DFT results

Tl2TeO3 (space group Cm)
functional: r²SCAN
magnetic moment: 0.00 μB/formula unit

WNi5Rh2 (space group C2/m)
functional: r²SCAN
magnetic moment: 0.00 μB/formula unit

Cd₄MnSe₄Te (space group I-4)
functional: TM
magnetic moment: 5.0 μB/formula unit

Mg₄VO₅ (space group I4/m)
functional: r2SCAN+U+rVV10
magnetic moment: 0.00 μB/formula unit

FeCrO₃ (space group R32)
functional: r2SCAN+U
magnetic moment: 0.00 μB/formula unit

WCrSb2Cl2 (space group P-6m2)
functional: SCAN
remark: another spin order may be lower
magnetic moment: 4.05 μB/formula unit

NbCo4Ti5 (space group P4/mmm)
functional: PBEsol
remark: doubtful
magnetic moment: 0.63 μB/formula unit

ReFe₂Al (space group F-43m)
functional: LDA (VWN)
remark: another spin order may be lower
magnetic moment: 2.92 μB/formula unit

LaAsTe (space group Pnma)
functional: r2SCAN+rVV10
magnetic moment: 0.00 μB/formula unit

AgCu₂MnSe₄ (space group Aem2)
functional: PBEsol
remark: another spin order may be lower
magnetic moment: 2.17 μB/formula unit

CuVP₂S₆ (space group P1)
functional: r2SCAN+rVV10
magnetic moment: 2.0 μB/formula unit

CsHg₂Cl₅ (space group C2/m)
functional: r2SCAN+rVV10
magnetic moment: 0.00 μB/formula unit

KCdCl₃ (space group R-3m)
functional: vdW-DF3-opt2
magnetic moment: 0.00 μB/formula unit

GdCr2Ge2 (space group I4/mmm)
functional: r²SCAN
magnetic moment: 7.08 μB/formula unit

NaLiPtZn (space group F-43m)
functional: r²SCAN
magnetic moment: 0.00 μB/formula unit

CoNi₂Pd (space group P2/m)
functional: LDA
remark: another spin order may be lower
magnetic moment: 3.35 μB/formula unit

Cu5BSe4 (space group I-42m)
functional: r²SCAN
magnetic moment: 0.00 μB/formula unit

GdRuAl₃ (space group Pm-3m)
functional: PBE+U
remark: another spin order may be lower
magnetic moment: 2.35 μB/formula unit

La₄ZnTe₃ (space group Pm-3m)
functional: r2SCAN+rVV10
magnetic moment: 0.00 μB/formula unit

chalcopyrite AgInS₂ (space group I-42d)
functional: r2SCAN+rVV10
magnetic moment: 0.00 μB/formula unit

MgCuAs (space group F-43m)
functional: r²SCAN
magnetic moment: 0.00 μB/formula unit

KRuO₃ (space group R-3)
functional: r2SCANh
magnetic moment: 0.00 μB/formula unit

Fe2CoNi (space group Cmcm)
functional: LDA
remark: another spin order may be lower
magnetic moment: 7.60 μB/formula unit

AgMnO₂ (space group C2/m)
functional: r2SCAN+U+rVV10
magnetic moment: 0.00 μB/formula unit

PbP (space group P-3m1)
functional: LDA
magnetic moment: 0.00 μB/formula unit

RuOCl₂F (space group P4₂/mnm)
functional: r2SCAN+rVV10
magnetic moment: 0.00 μB/formula unit

SrZnVO₄ (space group I4mm)
functional: r²SCAN
remark: another spin order may be lower
magnetic moment: 0.98 μB/formula unit

Nb₂RuIrO₈ (space group Imm2)
functional: r2SCAN+SOC
remark: another spin order may be lower
magnetic moment: 0.98 μB/formula unit

RbUF₆ (space group R-3)
functional: HSE06
remark: another spin order may be lower
magnetic moment: 1.00 μB/formula unit

Li₂NpSbTe₄ (space group P2/m)
functional: r2SCAN+rVV10
magnetic moment: 0.00 μB/formula unit

YSc₄N₅ (space group I4/m)
functional: r²SCAN
magnetic moment: 0.00 μB/formula unit

Y₅Zn₂ (space group C2/c)
functional: r²SCAN
remark: the magnetic order is undecided
magnetic moment: 0.62 μB/formula unit